Calculated properties

Within MACE-MPA-0 (machine-learned potential), GaLuO₃ (space group Cmcm) is found to have a cell volume V (Z = 4) of 211.2 Å³.
Ti₂Ag (space group I4/mmm) was studied in DFT (PBE), where its unit cell volume equals 104.3 Å³ and its number of atoms in the cell equals 6.
LaY₂Cu (space group P4/mmm) was studied in DFT (PBEsol), where its unit cell volume equals 105.5 Å³, its number of formula units Z equals 1 and its volume per atom equals 26.37 Å³.
Mg₂AuAlTe₄ (space group I4̄2m) was studied in DFT (r2SCAN), where its volume of the conventional unit cell equals 509.3 Å³ and its number of formula units Z equals 2.
Within DFT (PBEsol), HfNbZn₆ (space group P4/mmm) is found to have a unit-cell volume (Z = 1) of 121.0 Å³.
Cs₄FeS₂I₂ (space group Immm) was studied in DFT (r2SCAN), where its unit cell volume equals 1551 Å³ and its number of formula units Z equals 4.
α-MgH₂ was studied in optB86b-vdW, where its volume of the unit cell (6 atoms) equals 61.02 Å³.
Within PET-OMat-S (machine-learned potential), PtNiGeSi (space group Pmn21) is found to have a unit cell volume of 116.6 Å³ and a number of atoms in the cell of 8.
Within B3LYP, Sr₂YTaO₆ (space group P2₁/c) is found to have a cell volume (Z = 2) of 287.8 Å³ and a volume per atom of 14.39 Å³.
Within PET-MAD-S 1.6 (machine-learned potential), cubic Hf3N4 (space group I-43d) is found to have a cell volume (Z = 4) of 302.7 Å³ and a volume per atom of 10.81 Å³.
Li2Co3NbO8 (space group P63mc) was studied in DFT (PBE), where its unit-cell volume equals 268.8 Å³ and its number of formula units Z equals 2.
Within HISS, Sc2InGaN4 (space group C2/m) is found to have a volume of the unit cell of 175.5 Å³ and a number of formula units Z of 2.
ordered Cd₀.₆Hg₀.₄Se₀.₈Te₀.₂ (space group Imm2) was studied in hybrid DFT (HSE06), where its volume of the conventional unit cell equals 607.2 Å³, its number of atoms in the cell equals 20 and its volume per atom equals 30.36 Å³.
NaMg₂InSe₄ (space group I4̄2m) was studied in DFT (PBEsol), where its unit cell volume equals 449.0 Å³ and its number of atoms in the cell equals 16.
magnesite (MgCO₃) (space group R3̄c) was studied in BLYP, where its unit cell volume (hexagonal axes) equals 295.2 Å³, its number of formula units Z equals 6 and its volume per atom equals 9.840 Å³.
Within MACE-MPA-0 (machine-learned potential), LiTaO₂ (space group P6₃/mmc) is found to have a unit cell volume (Z = 2) of 78.86 Å³.